Simulation summary

C6H3Br3N2 in Pca21 / r²SCAN+rVV10 / E_above_hull 469 meV per atom / cohesive energy (E_coh) 4.54 eV/atom / crystal density 2.73 g/cm³